We ran HSE06 on Ba6MgLi (I4/mmm) and found that its lowest optical phonon at the zone centre (negative if imaginary) is 38.35 cm⁻¹.

When Ir2NiAgAl4 (Cmmm, orthorhombic) is calculated with HSE06, the lowest optical phonon at the zone centre (negative if imaginary) is 93.72 cm⁻¹.

When NbPtAg4 (F-43m, cubic) (fixed NbPtCu4 cell) is calculated with PET-OMat-S (machine-learned potential), the lowest optical phonon at the zone centre (negative if imaginary) is -63.05 cm⁻¹.

When GeTiO3 (R-3, rhombohedral) is calculated with PBEsol, the lowest optical phonon at the zone centre (negative if imaginary) is 95.34 cm⁻¹.

When NiCuN (P4/nmm) (at 12 GPa) is calculated with CHGNet 0.3.0 (machine-learned potential), the lowest optical phonon at the zone centre (negative if imaginary) is 29.48 cm⁻¹.

When NbSiC2 (R3m, rhombohedral) is calculated with PET-OMAD-S (machine-learned potential), the lowest optical phonon at the zone centre (negative if imaginary) is 143.6 cm⁻¹.

We ran LDA on NaBrF2 (P63/mmc, hexagonal) and found that its lowest optical phonon at the zone centre (negative if imaginary) is -48.24 cm⁻¹.

When SrBi2O6 (P-31m, trigonal) is calculated with PBEsol, the lowest optical phonon at the zone centre (negative if imaginary) is 80.81 cm⁻¹, the mean electronic relative permittivity is 4.456, the long-wavelength refractive index (mean over directions) is 2.111 and the birefringence (extraordinary less ordinary index) is -0.338.

We ran SevenNet-0+D3(BJ) (machine-learned potential) on BaHfN2 (I-42d, tetragonal) and found that its lowest optical phonon at the zone centre (negative if imaginary) is 79.02 cm⁻¹.

We ran MACE-MPA-0 (machine-learned potential) on stannite-type Cu2ZnGeTe4 (-1.5% [110] uniaxial strain) and found that its lowest optical phonon at the zone centre (negative if imaginary) is 50.02 cm⁻¹.

We ran HSE06 on Zr2TaSiC4 (P3m1, trigonal) and found that its lowest optical phonon at the zone centre (negative if imaginary) is 61.26 cm⁻¹.

We ran HSE06 on Ba2TiSnSe6 (Fm-3m, cubic) and found that its lowest optical phonon at the zone centre (negative if imaginary) is -101.0 cm⁻¹.

We ran r2SCAN on MgZr2Rh (P4mm) (at 6 GPa) and found that its lowest optical phonon at the zone centre (negative if imaginary) is 135.4 cm⁻¹.

When Mg2HgZnS4 (R3m, rhombohedral) is calculated with PBEsol, the lowest optical phonon at the zone centre (negative if imaginary) is 28.33 cm⁻¹.

When rhombohedral Sb (biaxial ε_∥ = -0.5%, (11-20) plane) is calculated with HSE06, the lowest optical phonon at the zone centre (negative if imaginary) is 126.8 cm⁻¹.

When NbGe2 (I4/mmm, tetragonal) is calculated with HISS, the lowest optical phonon at the zone centre (negative if imaginary) is 162.9 cm⁻¹.

We ran r2SCAN on Ti2Ru3Bi2 (R3m) (on the lattice of Ti2Ru3Sb2) and found that its lowest optical phonon at the zone centre (negative if imaginary) is 95.51 cm⁻¹.

We ran PBEsol on Li2ClBr (P-4m2, tetragonal) (under an applied pressure of 0.5 GPa) and found that its lowest optical phonon at the zone centre (negative if imaginary) is 81.22 cm⁻¹, its mean electronic relative permittivity is 2.727, its long-wavelength refractive index (mean over directions) is 1.651 and its birefringence (extraordinary less ordinary index) is -0.002.

We ran PBEsol on CuAl4Si (R-3m, rhombohedral) and found that its lowest optical phonon at the zone centre (negative if imaginary) is 100.6 cm⁻¹, its resistivity from phonons at 300 K (in the basal plane) is 10.59 μΩ cm, its resistivity from phonons at 300 K (along c) is 22.06 μΩ cm, its electron-phonon coupling constant λ is 0.477 and its electrons' mean free path at 300 K is 9.548 nm.

When Na3VH6 (R-3, rhombohedral) is calculated with r2SCAN (remark: doubtful: the run may have ended in a false, metastable or unconverged electronic or spin state), the lowest optical phonon at the zone centre (negative if imaginary) is -1526 cm⁻¹.

We ran r2SCAN on RbNaSb2S4 (C2, monoclinic) and found that its lowest optical phonon at the zone centre (negative if imaginary) is 25.58 cm⁻¹.

We ran PET-OMat-S (machine-learned potential) on NiSn (P63/mmc, hexagonal) (fixed PtSn cell) and found that its lowest optical phonon at the zone centre (negative if imaginary) is 84.19 cm⁻¹.

We ran r2SCAN on Cd4HgZnSe6 (P3m1) and found that its lowest optical phonon at the zone centre (negative if imaginary) is 18.29 cm⁻¹.

We ran LDA on BeZn2S3 (Imm2, orthorhombic) (under an applied pressure of 3 GPa) and found that its lowest optical phonon at the zone centre (negative if imaginary) is 91.91 cm⁻¹, its mean electronic relative permittivity is 5.980 and its long-wavelength refractive index (mean over directions) is 2.445.

We ran r2SCAN on Pb2GeTe2F2 (P-4m2, tetragonal) and found that its lowest optical phonon at the zone centre (negative if imaginary) is -27.17 cm⁻¹.

We ran PBEsol on Zr6FeIn2 (P-62m, hexagonal) and found that its lowest optical phonon at the zone centre (negative if imaginary) is 60.81 cm⁻¹.

We ran MACE-MPA-0 (machine-learned potential) on SrZn2GaSi (I4mm, tetragonal) (+0.8% [100] uniaxial strain) and found that its lowest optical phonon at the zone centre (negative if imaginary) is 56.99 cm⁻¹.

We ran r2SCAN on BaCu2Si2N (I4/mmm, tetragonal) and found that its lowest optical phonon at the zone centre (negative if imaginary) is 100.6 cm⁻¹.

When SrMgAg2In2 (P-3m1, trigonal) (+3% shear, axes [1-100] and [0001]) is calculated with PET-MAD-S 1.6 (machine-learned potential), the lowest optical phonon at the zone centre (negative if imaginary) is 44.48 cm⁻¹.

We ran SevenNet-l3i5 (machine-learned potential) on WMoPt4 (P4/mmm, tetragonal) (+1.6% [001] uniaxial strain) and found that its lowest optical phonon at the zone centre (negative if imaginary) is 39.61 cm⁻¹.

We ran HISS on Ga4AlAs3N2 (C2, monoclinic) (under an applied pressure of 16 GPa) and found that its lowest optical phonon at the zone centre (negative if imaginary) is 115.1 cm⁻¹.

We ran PBEsol on Ni2As2O7 (C2/m, monoclinic) (under an applied pressure of 15 GPa) and found that its lowest optical phonon at the zone centre (negative if imaginary) is -118.5 cm⁻¹.